Formula & Symmetry & System & Theory & Remark & Result \\
\hline
YCuPb & P63mc & (10-13) surface & r2SCAN & - & surface energy 1.22 J/m² \\
TaCrB & Pnma, no. 62 & - & r2SCAN & - & density of states at the Fermi level with spin-orbit coupling 0.36 per eV per atom; cohesive energy with SOC 6.27 eV/atom \\
AgAl$_4$ & I4/mmm, no. 139 & - & r2SCAN & - & intensity reflection coefficient at 450 nm 86 %; intensity reflection coefficient at 550 nm 82 %; intensity reflection coefficient at 633 nm 80 %; intensity reflection coefficient at 650 nm 80 % \\
La$_3$Al$_2$Ge$_4$ & C2/m, no. 12 & - & r2SCAN & metallic, and in good metals electrons carry most of the heat & B/G ratio 2.76; longitudinal wave velocity 4.19 km/s; shear-wave speed c$_s$ 2.07 km/s; average acoustic velocity 2.32 km/s; characteristic Debye temperature Θ 242 K; theoretical minimum κ$_L$ 0.57 W/mK \\
Sr2HgIrO6 & R-3 & - & r2SCAN & - & Ir-projected spin moment magnitude from a calculation with spin-orbit coupling 1.08 Bohr magnetons; O-projected spin moment magnitude from a calculation with spin-orbit coupling 0.16 Bohr magnetons \\
HgZnTe$_2$ & P3m1, no. 156 & - & PET-OMAD-S (machine-learned potential) & - & formation energy -0.25 eV/atom \\
MgP4 & P21/c & Mg vacancy, in the growth that favours it most & r2SCAN with HSE06 band edges & further charges may be stable & defect formation energy at mid-gap 2.08 eV \\
C$_7$H$_5$I$_2$O$_2$Re & C2/m, no. 12 & - & r2SCAN+rVV10 & - & effective electron mass at 18° to the a direction 1.5 m0; electron effective mass in a direction tilted 18 degrees from the perpendicular to the ab plane 5.8 m0; m$_e$*[010] 15 m0 \\
ScHfZr2 & Pnma & (001) surface, 6.4 Å film & r2SCAN & - & surface energy 1.82 J/m² \\
TiO$_2$(112) [I4$_1$/amd]/Ag$_2$ZnSnS$_4$(001) [I$\bar{4}$2m] & - & - & r2SCAN+rVV10 & - & work of separation W$_{sep}$ 0.419 J/m²; shortest nearest-neighbour distance across the interface 2.35 Å; interface dipole barrier 0.321 eV \\
BeCu$_2$GeS$_4$ & I$\bar{4}$2m, no. 121 & - & B1WC & - & average volume per atom 16.8 Å^3/atom \\
Hf$_2$BiSb & P4mm, no. 99 & - & r2SCAN & - & L* 74; CIELAB a* (+ red, − green) 0.00; CIE b* 2; colour coordinate C* (CIELAB) 2 \\
H$_{14}$SiC$_4$N$_2$F$_6$ & P$\bar{1}$, no. 2 & - & r2SCAN+rVV10 shifted to the HSE06 gap & - & lowest photon energy with direct absorption coefficient α$_{dir}$ ≥ 1 μm⁻¹ 9.42 eV; computed E$_{onset}$ − E$_g$ 0.19 eV; lowest photon energy with direct absorption coefficient α$_{dir}$ ≥ 10 μm⁻¹ 9.59 eV; α$_{dir}$(589 nm) 0.00 per μm; limiting efficiency of a 0.5-micrometre-thick solar cell based on the direct absorption spectrum 0.0 % \\
anti-Th3P4-type La$_4$Sb$_3$ & - & - & r2SCAN+rVV10 & - & L* 62; CIELAB a* (+ red, − green) -2; CIE b* -8; colour coordinate C* (CIELAB) 8 \\
CoRhGa$_2$ & Fm$\bar{3}$m, no. 225 & - & r2SCAN & - & average volume per atom 12.8 Å^3/atom \\
HfPd$_5$P & P4/mmm, no. 123 & - & r2SCAN & - & bulk modulus 185 GPa \\